We ran PBEsol on tetragonal Y2TiRh3 intermetallic (P4/mmm) (cell parameters taken from Sc2TiRh3) and found that its electronic DOS in a window of about ±0.2 eV centered on the Fermi energy is 0.688 states/eV per atom, its ħω_p (directional average) is 4.556 eV, its ħω_p,ab is 4.366 eV, its ħω_p,c is 4.912 eV, its ρ × λ (directional average) is 10.10 10⁻¹⁶ Ω m² and its (ρλ)_ab is 10.84 10⁻¹⁶ Ω m².